DFT-r2SCAN run on RhFe2 [Cmmm] finished: net magnetic moment μ = 2.3 μB per atom
DFT-r2SCAN run on Gd5Ge3O [P63/mcm] finished: net magnetic moment μ = 4.0 μB per atom
r2SCAN+U run on WVCa2O6 [I4/m] finished: net magnetic moment μ = 0.0 μB per atom
DFT-r2SCAN run on Ga9Co13 [C2/m] finished: net magnetic moment μ = 0.7 μB per atom
DFT-r2SCAN run on Bi2RhTi8 [C2/m] finished: net magnetic moment μ = 0.0 μB per atom
r2SCAN+U run on Sc2FeCuO5 [P-6m2] finished: net magnetic moment μ = 0.0 μB per atom
LDA+U+SOC run on InAg2Gd2 [P4/mbm] finished: net magnetic moment μ = 2.9 μB per atom
DFT-r2SCAN run on Sc2MgBiO6 [R3] finished: net magnetic moment μ = 0.0 μB per atom
r2SCAN+U run on FeYGe2O7 [C2/m] finished: net magnetic moment μ = 0.0 μB per atom
DFT-r2SCAN run on CsAgF3 [I4/mcm] finished: net magnetic moment μ = 0.0 μB per atom
r2SCAN+rVV10 run on PuRb2Br4 [C2/m] finished: net magnetic moment μ = 0.9 μB per atom
MVS run on L21 AlFeCo2, -1.2% uniaxial deformation along [001] finished: net magnetic moment μ = 1.3 μB per atom [observed: unstrained AlFeCo2 (Heusler, Fm-3m): saturation moment per atom = 1.3 μB]
DFT-r2SCAN run on Ni3EuN3 [C2/c] finished: net magnetic moment μ = 0.9 μB per atom
DFT-r2SCAN run on NaBa4Be2Zr2B6O18Cl3 [P42nm] finished: net magnetic moment μ = 0.0 μB per atom
DFT-r2SCAN run on Ni9FeMn2 [P4/mmm] finished: net magnetic moment μ = 1.4 μB per atom
r2SCAN+U run on TlCuSeO5H [P21/m] finished: net magnetic moment μ = 0.0 μB per atom
DFT-r2SCAN run on Sc6Sb2P [P-62m] finished: net magnetic moment μ = 0.2 μB per atom
r2SCAN+U run on Np3O7F [Cmmm] finished: net magnetic moment μ = 0.0 μB per atom
r2SCAN+D4 run on BiAsO3 [P21/c] finished: net magnetic moment μ = 0.0 μB per atom
r2SCAN+rVV10 run on CuYPbS3 [Pnma] finished: net magnetic moment μ = 0.0 μB per atom
r2SCAN+U run on KCeCoF6 [P-31c] finished: net magnetic moment μ = 0.4 μB per atom
DFT-r2SCAN run on In4RhCa [Pmma] finished: net magnetic moment μ = 0.0 μB per atom
DFT-r2SCAN run on Sc2MgO [P63/mmc] finished: net magnetic moment μ = 0.0 μB per atom
DFT-r2SCAN run on SrPdPtO6 [P312] finished: net magnetic moment μ = 0.0 μB per atom
r2SCAN+U run on CrK4O4 [P-1] finished: net magnetic moment μ = 0.2 μB per atom
r2SCAN+U+rVV10 run on CuAg6Cl12 [P-1] finished: net magnetic moment μ = 0.1 μB per atom
rev-vdW-DF2 run on Co2CrS4 [I-42m] finished: net magnetic moment μ = 0.2 μB per atom
DFT-r2SCAN run on Ni12Ga4B [Im-3m] finished: net magnetic moment μ = 0.1 μB per atom
DFT-PBEsol run on cubic WCoPb2O6 finished: net magnetic moment μ = 0.3 μB per atom
r2SCAN+rVV10 run on V5Te8 [C2/m] finished: net magnetic moment μ = 0.7 μB per atom
r2SCAN+D4 run on Os2La [P63/mmc] finished: net magnetic moment μ = 0.0 μB per atom
DFT-PBEsol run on mawsonite (SnFe2Cu6S8), (001) in-plane biaxial strain of -1.5% (remark: not the ground state) finished: net magnetic moment μ = 0.3 μB per atom